Calculated properties

| compound | symmetry | theory | result |
|---|---|---|---|
| Y2Sc2C (yttrium scandium carbide) | No. 164 | r2SCAN | energy above hull 75 meV/atom; cohesive energy 5.05 eV/atom; states at Fermi level 0.54 per eV per atom; unenhanced Sommerfeld coefficient 6.30 mJ/(mol K²); density 3.92 g/cm³ |
| CuC10N4H4S4Cl2 | No. 2 | r²SCAN+rVV10 | vibrational entropy (50 K) 48 J/(mol K); vibrational entropy (100 K) 125 J/(mol K); vibrational entropy (200 K) 260 J/(mol K); vibrational entropy (298 K) 372 J/(mol K); vibrational entropy (600 K) 648 J/(mol K); vibrational entropy (1000 K) 905 J/(mol K) |